DFT results

r2SCAN predicts that a defect pair of a substitutional Cl impurity at the S site and a S monovacancy in zinc-blende ZnS (space group #216) (remark: the host may rearrange around Cl_S–v_S(-1)) has an association energy (Cl(S)• + V(S)′′ ⇌ (Cl(S)–V(S))′, energy cost of separating the pair) of 1.14 eV. r2SCAN+rVV10 predicts that orthorhombic BaPd (010) on top of orthorhombic LaYO₃ (100) has a shortest interatomic distance across the interface of 2.55 angstrom and an interface dipole of -0.26 eV. HSE06 predicts that LaPdF₆ (space group #2) has a calculated bandgap of 3.34 eV. r2SCAN predicts that 2H delafossite AgInO₂ has a closest Ag–O contact distance of 2.08 angstrom and a closest In–O contact distance of 2.18 angstrom. PBE0 gives a defect pair of a substitutional Al impurity at the Y site and a substitutional Ge impurity at the Y site in cubic Y₂O₃ (space group #206) an association energy (Al(Y)• + Ge(Y)• ⇌ (Al(Y)–Ge(Y))••, energy cost of separating the pair) of 0.62 eV, an association energy (Al(Y)× + Ge(Y)• ⇌ (Al(Y)–Ge(Y))•, energy cost of separating the pair) of 0.56 eV and an association energy (Al(Y)× + Ge(Y)′ ⇌ (Al(Y)–Ge(Y))′, energy cost of separating the pair) of 0.68 eV. r2SCAN gives Ni₃AuZn₂ (space group #123) an atomic volume of 12.3 Å^3/atom. r2SCAN + spin-orbit coupling gives n-type conduction in YAgTe₂ (space group #113) (remark: The undoped crystal's own electrons and holes change the coefficient by 10 μV/K or more up to 10¹⁸ per cm³ at 900 K, and the second set's often at heavier doping and lower temperature too. Those values hang on the gap, and on giving electrons and holes the same relaxation time. r2SCAN usually makes a gap too narrow. HSE06 gives these bands a gap of 1.38 eV) a Seebeck coefficient (1e+18 cm⁻³ doping, 900 K) of -654 μV/K, a Seebeck coefficient (1e+19 cm⁻³ doping, 900 K) of -486 μV/K, a Seebeck coefficient (1e+20 cm⁻³ doping, 900 K) of -298 μV/K and a Seebeck coefficient (1e+21 cm⁻³ doping, 900 K) of -143 μV/K. r2SCAN+rVV10 gives TaNbCSe2 (space group P3m1) a n(Ta 5d) per atom summed over filled states of 3.8, a n(Nb 4d) per atom summed over filled states of 4.0, a n(C 2p) per atom summed over filled states of 3.3, a centroid of the occupied C 2p PDOS (EF = 0) of -4.78 eV, a n(Se 4p) per atom summed over filled states of 4.3 and a centroid of the occupied Se 4p PDOS (EF = 0) of -3.37 eV. HSE06 gives n-type conduction in HoBi₂O₄Br (space group #123) a maximum power factor per unit relaxation time (PF/τ) at 300 K of 2.3 ×10¹⁰ W/(m K² s), a maximum power factor per unit relaxation time (PF/τ) at 600 K of 6.4 ×10¹⁰ W/(m K² s) and a maximum power factor per unit relaxation time (PF/τ) at 900 K of 12 ×10¹⁰ W/(m K² s). HSE06 + spin-orbit coupling predicts that electrons in C9H7NaO7 (space group P-1) (remark: The electrons are so heavy that they may hop rather than move in bands, which the calculation assumes) has a Seebeck coefficient (1e+18 cm⁻³ doping, 900 K) of -766 μV/K, a Seebeck coefficient (1e+19 cm⁻³ doping, 900 K) of -568 μV/K, a Seebeck coefficient (1e+20 cm⁻³ doping, 900 K) of -369 μV/K and a Seebeck coefficient (1e+21 cm⁻³ doping, 900 K) of -163 μV/K. HSE06 predicts that a substitutional Cr impurity at the Cu site in Y₃CuGeSe₇ (space group #173) has a (2+/1+) defect level above the top of the valence band of 0.88 eV and a (2+/1+) defect level below the bottom of the conduction band of 1.18 eV. r2SCAN predicts that HfCo₂Ga₃ (space group #191) has a Bader volume averaged over Hf sites of 15.5 Å^3, a Bader volume averaged over Co sites of 13.5 Å^3 and a Bader volume averaged over Ga sites of 14.0 Å^3. r2SCAN+rVV10 predicts that a neutral P monovacancy in La₈PTe₄S₃ (space group #166) (phosphorus-rich environment) has a formation energy before relaxation of 4.83 eV. r2SCAN+rVV10 predicts that C₂₄H₂₂Cl₂CoN₆O₂ (space group #2) has an O NQCC (absolute value) of 9.21 MHz, a highest-frequency O NQR line of 2.73 MHz, a Cl-site Vzz of 7.54 ×10²¹ V/m², an asymmetry parameter of the electric field gradient at Cl of 0.35, a Cl NQCC (absolute value) of 14.9 MHz and a highest-frequency Cl NQR line of 7.61 MHz. r2SCAN predicts that Th₂NiZnGe₂ (space group #25) has an E_form of -0.76 eV atom⁻¹. r2SCAN predicts that Sr₃Si₂ (space group #127) has an electron population outside the atomic regions per formula unit of 0.28. r2SCAN with HSE06 band edges gives Yb on Mg's site in Mg2SeS (space group R-3m) (in the growth that favours it most) a ΔHf (EF = E_VBM + Eg/2) of 0.45 eV. r2SCAN gives YbP₅O₁₄ (space group #15) a magnitude of the Yb spin magnetic moment with spin-orbit coupling of 0.89 μB and a total spin magnetization with SOC of 0.92 μB per formula unit. r2SCAN + spin-orbit coupling gives hole transport in AgCuAl₂Te₄ (space group #121) (remark: The undoped crystal's own electrons and holes change the coefficient by 10 μV/K or more up to 10¹⁸ per cm³ at 900 K, and the second set's often at heavier doping and lower temperature too. Those values hang on the gap, and on giving electrons and holes the same relaxation time. r2SCAN usually makes a gap too narrow. HSE06 gives these bands a gap of 1.30 eV) a Seebeck coefficient (1e+18 cm⁻³ doping, 600 K) of 548 μV/K, a Seebeck coefficient (1e+19 cm⁻³ doping, 600 K) of 356 μV/K, a Seebeck coefficient (1e+20 cm⁻³ doping, 600 K) of 195 μV/K and a Seebeck coefficient (1e+21 cm⁻³ doping, 600 K) of 87 μV/K. r2SCAN predicts that SmAsO4 (space group I41/amd) has an electron DOS mass mde of 0.47 m₀, an effective density of states in the conduction band at 300 K of 8.1e+18 per cm³, an energy difference between the first and second conduction bands of 1.76 eV, a hole mass of 3.1 m₀, a hole DOS mass mdh of 7.2 m₀ and a hole effective density of states (Nv) at 300 K of 4.9e+20 per cm³. HSE06 gives a (100)-oriented BaCoNiP₂ surface (space group #119) (5.7 Å thick layer) an electronic density of states near the Fermi level (within about 0.2 eV) of 0.205 states/eV per atom. LDA+SOC gives an ultrathin sheet of BSe (space group #164) (number of layers: 3) a CBM effective mass of 0.33 m₀. evGW@r2SCAN gives chalcopyrite MgGeAs₂ a calculated bandgap of 1.89 eV. r2SCAN with HSE06 band edges gives crystalline TiWN2 on amorphous ZrO2 with 7 O/nm² between them (remark: a learned potential made the glass; doubtful) a p-type Schottky barrier height of 2.778 eV.